First-principles data

## B7Fe3O14 (space group Cc)
r2SCAN+U results
net magnetic moment: 0.12 μB/atom

## Ba3O9W2Zn (space group C2)
r2SCAN+U results
net magnetic moment: 0.00 μB/atom

## Co4SiGe (space group P4/mmm)
r2SCAN results
remark: doubtful
net magnetic moment: 0.46 μB/atom

## Y4Cu3Ga (space group Pmm2)
r2SCAN results
net magnetic moment: 0.01 μB/atom

## delafossite copper tantalum nitride
r2SCANh results
net magnetic moment: 0.00 μB/atom

## Ba3O12Sc2SrTa2 (space group Pn-3m)
HSEsol results
net magnetic moment: 0.00 μB/atom

## Mn2As2O7 (space group C2/m)
r2SCAN+U results
net magnetic moment: 0.00 μB/atom

## Ti2ZnZr (space group P4/mmm)
r2SCAN results
net magnetic moment: 0.00 μB/atom

## Al4CoNb2 (space group Cm), spins ferromagnetic
PBEsol results
net magnetic moment: 0.06 μB/atom

## CrCu3La2P4 (space group P-4m2)
r2SCAN+SOC results
net magnetic moment: 0.46 μB/atom

## IrO4Pd (space group I4_1md)
r2SCAN results
net magnetic moment: 0.00 μB/atom

## CuHfS4W (space group Imm2)
r2SCAN results
net magnetic moment: 0.00 μB/atom

## Fe2O6ScSn (space group P1)
r2SCAN+U results
net magnetic moment: 0.10 μB/atom

## FeNi5Ti6 (space group P2/m)
r2SCAN results
net magnetic moment: 0.14 μB/atom

## Br6CdInV (space group P312)
LDA results
net magnetic moment: 0.22 μB/atom

## half-Heusler LiCaP (space group F-43m)
r2SCAN results
net magnetic moment: 0.00 μB/atom

## C16H26Cu2N4O12 (space group P-1)
r2SCAN+rVV10 results
net magnetic moment: 0.00 μB/atom

## Bi2CeLi3 (space group C2/m)
HISS results
net magnetic moment: 0.17 μB/atom

## RbNaN4 (space group I41/amd)
r2SCAN results
net magnetic moment: 0.28 μB/atom

## D019 Fe3Ga (space group P63/mmc), spins parallel
WC results
net magnetic moment: 1.55 μB/atom

## I6TiV (space group P-31m)
r2SCAN results
remark: not the ground state
net magnetic moment: 0.37 μB/atom

## As2Fe2Na (space group I4/mmm)
r2SCAN results
net magnetic moment: 0.00 μB/atom

## Fe5Si (space group P-3m1), (10-10) surface, 6.8 Å film
r2SCAN+SOC results
net magnetic moment: 2.13 μB/atom

## Bi(OH)2F (space group P21/m)
r2SCAN+D4 results
net magnetic moment: 0.00 μB/atom

## hafnium monochloride (space group R-3m)
r2SCAN results
net magnetic moment: 0.00 μB/atom

## Fe9Sn (space group C2/m)
r2SCAN results
net magnetic moment: 2.36 μB/atom

## VO(HPO4)·4H2O (space group P-1)
r2SCAN+U+rVV10 results
net magnetic moment: 0.05 μB/atom

## Cu2PdPt3 (space group P-3m1)
r2SCAN results
net magnetic moment: 0.09 μB/atom

## Cu7PS6 (space group P2_13)
r2SCAN results
net magnetic moment: 0.00 μB/atom

## Co2Ge2MoTi (space group P-42c)
r2SCAN+rVV10 results
net magnetic moment: 0.00 μB/atom

## Cr3InMg2S8 (space group R-3m)
r2SCAN results
net magnetic moment: 0.00 μB/atom

## GeSc2Zn16 (space group R3m)
r2SCAN results
net magnetic moment: 0.00 μB/atom